DFT results

rock salt PbTe, hole carriers by r2SCAN with spin–orbit coupling (remark: The undoped crystal's own electrons and holes change the coefficient by 10 μV/K or more up to 10¹⁸ per cm³ at 300 K, up to 10¹⁹ at 600 K and up to 10²⁰ at 900 K, and the second set's often at heavier doping and lower temperature too. Those values hang on the gap, and on giving electrons and holes the same relaxation time. r2SCAN usually makes a gap too narrow. HSE06 gives these bands a gap of 0.19 eV) => S (300 K, doping 1e+18 cm⁻³) 241 uV/K, S (300 K, doping 1e+19 cm⁻³) 149 uV/K, S (300 K, doping 1e+20 cm⁻³) 143 uV/K, S (300 K, doping 1e+21 cm⁻³) 51 uV/K
Sr3Ta2O8 (C2/c), holes by r2SCAN with spin–orbit coupling (remark: The holes are so heavy that they may hop rather than move in bands, which the calculation assumes) => S (300 K, doping 1e+18 cm⁻³) 745 uV/K, S (300 K, doping 1e+19 cm⁻³) 547 uV/K, S (300 K, doping 1e+20 cm⁻³) 348 uV/K, S (300 K, doping 1e+21 cm⁻³) 142 uV/K
tetragonal LaVO4 (I41/amd, No. 141), hole carriers by r2SCAN with spin–orbit coupling => S (300 K, doping 1e+18 cm⁻³) 754 uV/K, S (300 K, doping 1e+19 cm⁻³) 556 uV/K, S (300 K, doping 1e+20 cm⁻³) 359 uV/K, S (300 K, doping 1e+21 cm⁻³) 168 uV/K
Ru2B3 (P63/mmc, No. 194), electrons in the conduction band by r2SCAN with spin–orbit coupling (remark: The undoped crystal's own electrons and holes change the coefficient by 10 μV/K or more up to 10²¹ per cm³ at 300 K, up to 10²¹ at 600 K and up to 10²¹ at 900 K, and the second set's often at heavier doping and lower temperature too. Those values, of which some even have their sign reversed, hang on the overlap, and on giving electrons and holes the same relaxation time. r2SCAN can close a real gap) => S (300 K, doping 1e+18 cm⁻³) 2 uV/K, S (300 K, doping 1e+19 cm⁻³) 2 uV/K, S (300 K, doping 1e+20 cm⁻³) 2 uV/K, S (300 K, doping 1e+21 cm⁻³) 1 uV/K
Sr3(AsO4)2 (R-3m, No. 166), electrons in the conduction band by r2SCAN with spin–orbit coupling => S (300 K, doping 1e+18 cm⁻³) -384 uV/K, S (300 K, doping 1e+19 cm⁻³) -195 uV/K, S (300 K, doping 1e+20 cm⁻³) -59 uV/K
P2S7 (P-1, No. 2), hole carriers by HSE06 with spin–orbit coupling => S (300 K, doping 1e+18 cm⁻³) 620 uV/K, S (300 K, doping 1e+19 cm⁻³) 422 uV/K, S (300 K, doping 1e+20 cm⁻³) 227 uV/K, S (300 K, doping 1e+21 cm⁻³) 60 uV/K
BaHgS2 (Pmc21, No. 26), electrons in the conduction band by HSE06 with spin–orbit coupling => S (300 K, doping 1e+18 cm⁻³) -372 uV/K, S (300 K, doping 1e+19 cm⁻³) -184 uV/K, S (300 K, doping 1e+20 cm⁻³) -55 uV/K
open-framework Si (Si24), hole carriers by HSE06 with spin–orbit coupling => S (300 K, doping 1e+18 cm⁻³) 396 uV/K, S (300 K, doping 1e+19 cm⁻³) 206 uV/K, S (300 K, doping 1e+20 cm⁻³) 64 uV/K
Ba2SrBi2 (Cmc21, No. 36), electrons in the conduction band by HSE06 with spin–orbit coupling => S (300 K, doping 1e+18 cm⁻³) -377 uV/K, S (300 K, doping 1e+19 cm⁻³) -191 uV/K, S (300 K, doping 1e+20 cm⁻³) -63 uV/K, S (300 K, doping 1e+21 cm⁻³) -27 uV/K
Ba(BF4)F (Pmn21, No. 31), electrons in the conduction band by r2SCAN with spin–orbit coupling => S (300 K, doping 1e+18 cm⁻³) -428 uV/K, S (300 K, doping 1e+19 cm⁻³) -235 uV/K, S (300 K, doping 1e+20 cm⁻³) -81 uV/K, S (300 K, doping 1e+21 cm⁻³) -37 uV/K
Cs2NaErF6 double perovskite, hole carriers by r2SCAN with spin–orbit coupling (remark: The holes are so heavy that they may hop rather than move in bands, which the calculation assumes) => S (300 K, doping 1e+18 cm⁻³) 850 uV/K, S (300 K, doping 1e+19 cm⁻³) 652 uV/K, S (300 K, doping 1e+20 cm⁻³) 454 uV/K, S (300 K, doping 1e+21 cm⁻³) 262 uV/K
reidite (ZrSiO4) (I41/a, No. 88), hole carriers by HSE06 with spin–orbit coupling => S (300 K, doping 1e+18 cm⁻³) 705 uV/K, S (300 K, doping 1e+19 cm⁻³) 506 uV/K, S (300 K, doping 1e+20 cm⁻³) 311 uV/K, S (300 K, doping 1e+21 cm⁻³) 135 uV/K
InAl2As3 (Cc, No. 9), hole carriers by HSE06 with spin–orbit coupling => S (300 K, doping 1e+18 cm⁻³) 483 uV/K, S (300 K, doping 1e+19 cm⁻³) 289 uV/K, S (300 K, doping 1e+20 cm⁻³) 120 uV/K, S (300 K, doping 1e+21 cm⁻³) 46 uV/K
CaYCuS3 (Cmcm, No. 63), hole carriers by r2SCAN with spin–orbit coupling => S (300 K, doping 1e+18 cm⁻³) 585 uV/K, S (300 K, doping 1e+19 cm⁻³) 389 uV/K, S (300 K, doping 1e+20 cm⁻³) 205 uV/K, S (300 K, doping 1e+21 cm⁻³) 75 uV/K
Sr2MgTeO6 (C2/m, No. 12), electrons in the conduction band by HSE06 with spin–orbit coupling => S (300 K, doping 1e+18 cm⁻³) -384 uV/K, S (300 K, doping 1e+19 cm⁻³) -195 uV/K, S (300 K, doping 1e+20 cm⁻³) -60 uV/K
zavaritskite (BiOF), hole carriers by HSE06 with spin–orbit coupling => S (300 K, doping 1e+18 cm⁻³) 700 uV/K, S (300 K, doping 1e+19 cm⁻³) 501 uV/K, S (300 K, doping 1e+20 cm⁻³) 303 uV/K, S (300 K, doping 1e+21 cm⁻³) 115 uV/K
BaAl2(P2O7)2 (P-1, No. 2), electrons in the conduction band by HSE06 with spin–orbit coupling => S (300 K, doping 1e+18 cm⁻³) -434 uV/K, S (300 K, doping 1e+19 cm⁻³) -241 uV/K, S (300 K, doping 1e+20 cm⁻³) -84 uV/K, S (300 K, doping 1e+21 cm⁻³) -14 uV/K
MgTiTeO6 (P-31c), electrons by r2SCAN with spin–orbit coupling => S (300 K, doping 1e+18 cm⁻³) -532 uV/K, S (300 K, doping 1e+19 cm⁻³) -336 uV/K, S (300 K, doping 1e+20 cm⁻³) -156 uV/K, S (300 K, doping 1e+21 cm⁻³) -53 uV/K
BaBiO(AsO4) (P-1), holes by HSE06 with spin–orbit coupling => S (300 K, doping 1e+18 cm⁻³) 604 uV/K, S (300 K, doping 1e+19 cm⁻³) 407 uV/K, S (300 K, doping 1e+20 cm⁻³) 216 uV/K, S (300 K, doping 1e+21 cm⁻³) 73 uV/K
YRh3C (Pm-3m, No. 221), hole carriers by r2SCAN with spin–orbit coupling (remark: The undoped crystal's own electrons and holes change the coefficient by 10 μV/K or more up to 10²⁰ per cm³ at 300 K, up to 10²¹ at 600 K and up to 10²¹ at 900 K, and the second set's often at heavier doping and lower temperature too. Those values, of which some even have their sign reversed, hang on the overlap, and on giving electrons and holes the same relaxation time. r2SCAN can close a real gap. HSE06 gives these bands no gap) => S (300 K, doping 1e+18 cm⁻³) -10 uV/K, S (300 K, doping 1e+19 cm⁻³) -10 uV/K, S (300 K, doping 1e+20 cm⁻³) -9 uV/K, S (300 K, doping 1e+21 cm⁻³) 23 uV/K
Ag2CdGeTe4 (I-4, No. 82), hole carriers by HSE06 with spin–orbit coupling => S (300 K, doping 1e+18 cm⁻³) 423 uV/K, S (300 K, doping 1e+19 cm⁻³) 239 uV/K, S (300 K, doping 1e+20 cm⁻³) 96 uV/K, S (300 K, doping 1e+21 cm⁻³) 29 uV/K
Rb2BeF4 (Pnma, No. 62), electrons in the conduction band by HSE06 with spin–orbit coupling => S (300 K, doping 1e+18 cm⁻³) -405 uV/K, S (300 K, doping 1e+19 cm⁻³) -214 uV/K, S (300 K, doping 1e+20 cm⁻³) -68 uV/K
CsLi2Cl3 (Pbcn, No. 60), hole carriers by r2SCAN with spin–orbit coupling => S (300 K, doping 1e+18 cm⁻³) 685 uV/K, S (300 K, doping 1e+19 cm⁻³) 486 uV/K, S (300 K, doping 1e+20 cm⁻³) 290 uV/K, S (300 K, doping 1e+21 cm⁻³) 118 uV/K
InSeF (C2/m, No. 12), hole carriers by r2SCAN with spin–orbit coupling => S (300 K, doping 1e+18 cm⁻³) 572 uV/K, S (300 K, doping 1e+19 cm⁻³) 375 uV/K, S (300 K, doping 1e+20 cm⁻³) 190 uV/K, S (300 K, doping 1e+21 cm⁻³) 52 uV/K